r2SCAN predicts that trigonal Rb₂Zr₅Se₆S₂ [P3̄m1] has an enthalpy of formation of -1.57 eV/atom.
PBE gives orthorhombic FeMnCuNi [Pmmm] (remark: not the ground state) a theoretical density of 8.127 g/cm3, an average nearest-neighbour interatomic distance of 2.541 Å, a unit-cell edge length a of 3.569 Å, a b-axis lattice constant of 3.619 Å, a length of lattice vector c of 3.686 Å and a mean distance between the copper site and the 12 closest atoms of 2.563 Å.
r2SCAN gives tetragonal Ca₂MnRuGe₂ [P4̄m2] a maximum atomic magnetic moment μ_max of 3.50 μ_B, a μ_0M_s of 0.00 T, an abs((N_↑ − N_↓)/(N_↑ + N_↓)) at EF of 0.0 % and an energetic preference for ferromagnetism over the lowest-lying alternative ordering of -10.5 meV per magnetic atom.
r2SCAN gives trigonal NiIrBeB [P3m1] a theoretical density of 11.22 g/cm3, a cohesive energy of 5.70 eV/atom and a DOS at the Fermi level of 0.186 per eV per atom.
PBE gives hexagonal Ti₂AlB₆ [P6/mmm] a calculated band gap of 0.00 eV.
r2SCAN+rVV10 gives double perovskite Cs₂NaLaCl₆ a theoretical density of 3.30 g/cm3, an E_compound − E_competing phases of 17 meV/atom and a cohesive energy of 3.99 eV/atom. When Cs2NaLaCl6 (elpasolite, Fm-3m) is measured, the density is 3.26 g/cm³ (single crystal, Ce-doped).
r2SCAN+U gives NaFeMo2O8 [C2/c] a theoretical density of 3.73 g/cm3 and an E_compound − E_competing phases of 2 meV/atom.
r2SCAN+U predicts that delafossite CoPtO₂ has a shear modulus G of 119 GPa and an E-modulus of 311 GPa.
LDA gives a sheet of α-SnO [P4/nmm] (3 layers) a calculated smallest direct gap of 1.690 eV. When bulk SnO (P4/nmm) is measured, the smallest direct gap is 2.27 eV.
SevenNet-l3i5 (machine-learned potential) gives tetragonal HfZr₂C₃ [I4/mmm] a volume of 13.0 Å³ per atom.
PBE gives hcp Zn [P63/mmc] a DOS within ~0.2 eV of EF of 0.199 states/eV per atom and a mean magnitude of the group velocity on the Fermi surface of 13.88 10⁵ m/s.
r2SCAN+rVV10 gives monoclinic AgCuO₂ [P2₁/c] (NSP calculation) an enthalpy of formation of -0.53 eV/atom.
r2SCAN gives rhombohedral V₂IrBe₃ [R3̄m] an enthalpy of formation of -0.39 eV/atom.
r2SCAN+U gives cubic RbNi₂F₆ [Fd3̄m] a theoretical density of 4.13 g/cm3, an E_compound − E_competing phases of 21 meV/atom and a DOS at the Fermi level of 0.16 per eV per atom.
HSE06 gives trigonal RbBaAlF₆ [P3m1] an enthalpy of formation of -3.69 eV/atom.
PW91 predicts that face-centered cubic Au ((001) biaxial strain, ε∥ = +2%, ε⊥ = 0) has a basal-plane ρλ of 8.919 10⁻¹⁶ Ω m², a (ρλ)_c of 8.962 10⁻¹⁶ Ω m², an energy relative to the unstrained structure of 11.51 meV/atom and an average in-plane stress (tensile positive) of 4.859 GPa.
derived from perturbation theory for the dielectric response (r2SCAN) gives ZrBr4 [I4/mmm] a largest principal refractive index of 2.19 and a largest principal Born effective charge of Zr of 6.48 e.
PBE predicts that monoclinic RbFeSiO₄ [Cm] has a magnetic moment of 0.00 μB/atom.
r2SCAN predicts that orthorhombic WMoIrAg [Pmm2] has an enthalpy of formation of 0.22 eV/atom.
r2SCAN+D4 gives (SBrF2)(BF4) [P21/m] a theoretical density of 2.84 g/cm3 and an E_compound − E_competing phases of 39 meV/atom.
r2SCAN predicts that α-Al2O3 [R-3c] has a magnetic moment of 0.00 μB/atom.
r2SCANh gives orthorhombic Ca₂YH₇ [Imm2] a calculated band gap of 0.99 eV.
r2SCAN predicts that scheelite-type KIO₄ has a theoretical density of 3.71 g/cm3, an E_compound − E_competing phases of 78 meV/atom and a cohesive energy of 3.00 eV/atom. As measured, it has a density of 3.618 g/cm³ (tetragonal, H0_4).
r2SCAN+rVV10 predicts that rhombohedral Pb₂(CN₂)S [R3̄m] has a wavenumber of the lowest optical phonon at the Γ point of 41 cm-1 and a highest zone-centre vibrational frequency including the LO shift of 2126 cm-1.